Calculated properties

## LiHg2TlTe4 (space group Ama2, no. 40)
DFT-PBEsol results
volume of the conventional unit cell (32 atoms): 1082 Å³
volume per atom: 33.81 Å³

## AuV2S4 (space group Imm2)
DFT-r2SCAN results
volume of the conventional unit cell (14 atoms): 271.3 Å³

## Ni6AlSn (space group Fm-3m, no. 225)
DFT-r2SCAN results
volume of the conventional unit cell (Z = 4): 377.3 Å³

## β-tellurium(IV) oxide
HSE06+D3 results
volume of the conventional unit cell: 376.9 Å³
number of atoms in the cell: 24
volume per atom: 15.70 Å³

## neodymium(III) nitride (space group R3m, no. 160)
optB86b-vdW results
volume of the conventional unit cell (hexagonal axes, 6 atoms): 101.8 Å³

## SrSiS3 (space group Pm-3m, no. 221)
DFT (LDA) results
volume of the conventional unit cell (5 atoms): 96.19 Å³
volume per atom: 19.24 Å³

## SrPbTi2O6 (space group Amm2, no. 38)
DFT-PBE results
volume of the conventional unit cell: 253.2 Å³
number of formula units Z: 2

## HfTiS2Se2 (space group P2/m, no. 10)
r2SCAN+D3(BJ) results
volume of the conventional unit cell: 132.9 Å³
number of formula units Z: 1

## Pb4SSe2Te (space group P2/m, no. 10)
DFT-HSE06 results
volume of the conventional unit cell: 240.0 Å³
number of atoms in the cell: 8
volume per atom: 30.00 Å³

## Co2PbSb3O8 (space group Ama2, no. 40)
PBE+U results
volume of the conventional unit cell: 901.0 Å³
number of formula units Z: 4
volume per atom: 16.09 Å³

## CaY2O4 (space group Pnma)
DFT-r2SCAN results
volume of the conventional unit cell (28 atoms): 386.4 Å³

## AgZn2InS4 (space group I-4, no. 82)
r2SCAN+rVV10 results
volume of the conventional unit cell: 345.1 Å³
number of formula units Z: 2
volume per atom: 21.57 Å³